First-principles data

compound	space group	theory	result
LaNi4Cu	Cmmm	r2SCAN	3d-projected electron count per Cu site in the occupied bands 9.7; occupied Cu 3d band center relative to the Fermi level -3.07 eV
orthorhombic UB2C	-	r2SCAN	2p-projected electron count per C site in the occupied bands 3.1; occupied C 2p band center relative to the Fermi level -5.07 eV